We ran r2SCAN+U on TaNiO4 [P2/c] (at T = 300 K) and found that its median phonon mean free path for heat conduction is 36 nm, its median group velocity of heat-carrying phonons is 2.8 km s⁻¹ and its median τ_ph (heat carriers) is 10 ps. We ran r2SCAN+rVV10 on CaSrSeS [R3m] (at T = 300 K) and found that its upper cut-off frequency enclosing 50% of the integrated spectral thermal conductivity κ(ω) for 100 nm grains is 82 cm^-1 and its upper cut-off frequency enclosing 90% of the integrated spectral thermal conductivity κ(ω) for 100 nm grains is 152 cm^-1. When electrons as charge carriers in Bi4AgF13 [I-4] is calculated with r2SCAN + spin-orbit coupling (remark: The electrons are so heavy that they may hop rather than move in bands, which the calculation assumes), the Seebeck coefficient at 900 K and a carrier concentration of 1e+18 cm⁻³ is -815 μV K⁻¹, the Seebeck coefficient at 900 K and a carrier concentration of 1e+19 cm⁻³ is -617 μV K⁻¹, the Seebeck coefficient at 900 K and a carrier concentration of 1e+20 cm⁻³ is -418 μV K⁻¹ and the Seebeck coefficient at 900 K and a carrier concentration of 1e+21 cm⁻³ is -217 μV K⁻¹. When Ni2CuSrF8 [Cmmm] is calculated with HSE06, the max. abs. magnetic moment per Ni atom (within atomic spheres) is 1.76 μB and the max. abs. magnetic moment per Cu atom (within atomic spheres) is 0.83 μB. When BiYLaTe [R3m] is calculated with LDA, the density of states N(E) averaged over approximately E_F ± 0.4 eV is 0.410 states/eV per atom. When IrMg2BiO8 [Cmmm] (at T = 300 K) is calculated with r2SCAN, the phonon thermal conductivity (κ_ph) is 13 W/m·K, the lattice thermal conductivity without isotope scattering is 13 W/m·K, the lattice thermal conductivity including grain-boundary scattering (100 nm grains) is 7.5 W/m·K, the phonon thermal diffusivity D_ph is 4.8 mm²/s, the volumetric heat capacity at constant volume is 2.67 MJ/(m³ K) and the heat-capacity-weighted anharmonic phonon linewidth as a percentage of frequency is 1.5. We ran HSE12s on Y2Si2O7 [Fd-3m] (+1% uniaxial strain along [110], other dimensions held) and found that its theoretical band gap is 7.00 eV. We ran r2SCAN with HSE06 band edges on the interface between crystalline W3TiC4 and a-HfSiO4, with 7 interfacial O atoms per nm² (remark: a learned potential made the glass; doubtful) and found that its Schottky barrier height for holes is 3.928 eV.